Simulation summary

Calculations on Zr3Cu4Si6 (zirconium copper silicide) (space group I4/mmm, No. 139) with r²SCAN yield a one-dimensional r.m.s. amplitude of vibration of zirconium atoms at 298 K of 0.060 Å, a one-dimensional r.m.s. amplitude of vibration of copper atoms at 298 K of 0.075 Å and a one-dimensional r.m.s. amplitude of vibration of silicon atoms at 298 K of 0.071 Å.